Calculated properties

* Ca$_3$MgI$_2$Br$_6$ (No. 12): r2SCAN+rVV10 heat of formation -2.00 eV per atom
* K$_2$Na$_2$VMo$_3$O$_{12}$ (No. 9): DFT-r2SCAN crystal density 3.65 g/cm3, energy above the lowest-energy combination of other phases 25 meV atom⁻¹, E$_{coh}$ 5.25 eV per atom
* Ruddlesden-Popper Ba$_2$ZrO$_4$ (0 0 1) surface, outermost layer O, subsurface Ba: DFT-r2SCAN direction-averaged surface stress (tensile positive) 1.5 N/m
* phosphorene on InSe: HSE06 with r2SCAN's spin-orbit shift calculated bandgap of InSe 2.39 eV, calculated bandgap of phosphorene 1.55 eV
* TiCuZn (No. 129): DFT-r2SCAN Cu quadrupolar coupling constant C$_Q$ (absolute value) 9.27 MHz, highest ν$_{NQR}$(Cu) 4.63 MHz, V$_{zz}$ at the Zn nucleus -1.32 ×10²¹ V/m², asymmetry parameter η of the Zn EFG tensor 0.00, Zn quadrupolar coupling constant C$_Q$ (absolute value) 3.89 MHz, highest ν$_{NQR}$(Zn) 1.17 MHz
* Zr2ZnIn (P4/mmm): OFR2 density of electronic states g(E) within roughly 0.4 eV on either side of the Fermi level 0.810 states/eV per atom
* Pd$_5$AgTe (No. 123): GAM heat of formation -0.16 eV per atom
* PbMgNpO$_6$ (No. 163): DFT-r2SCAN nearest-neighbour Np–O distance 2.06 Å, nearest-neighbour Mg–O distance 2.09 Å, nearest-neighbour Pb–O distance 2.20 Å
* Co2SbBr8 (C2/m): r2SCAN+U+rVV10 heat of formation -0.52 eV per atom
* zinc-blende ruthenium carbide, spin-restricted: r2SCAN+rVV10 crystal density 8.13 g/cm3, E$_{coh}$ 6.81 eV per atom
* Ba$_2$GaBiAs (No. 11): r2SCAN+rVV10 ε$_2$^inter(0.5 eV) 3.7, ε$_2$^inter(0.75 eV) 3.8, ε$_2$^inter(1 eV) 7.4, ε$_2$^inter(1.25 eV) 6.8, ε$_2$^inter(1.5 eV) 7.0, ε$_2$^inter(2 eV) 6.9
* Ag$_3$Cu$_2$Al$_3$ (11$\bar{2}$0) surface (No. 160), slab thickness = 5.7 Å: DFT-r2SCAN density of electronic states g(E) within roughly 0.2 eV on either side of the Fermi level 0.342 states/eV per atom
* Li7W5O16 (P1): r2SCAN+U+rVV10 (remark: without LO-TO splitting) highest optical phonon frequency at Γ 913 cm^-1
* tin antimonide (No. 51), m/n superlattice, m = 1, n = 1: rSCAN density of electronic states g(E) within roughly 0.4 eV on either side of the Fermi level 0.444 states/eV per atom
* rippite (KNbSi$_2$O$_7$): DFT-r2SCAN incompressibility 108 GPa
* amorphous In68Sn23Si9 oxide: r2SCAN+rVV10 (remark: a learned potential made the glass) mass per unit volume 6.470 g/cm3, elastic modulus 116.148 GPa, mean cation coordination number 5.576, average bond length 2.106 Å, formation energy per atom -1.897 eV per atom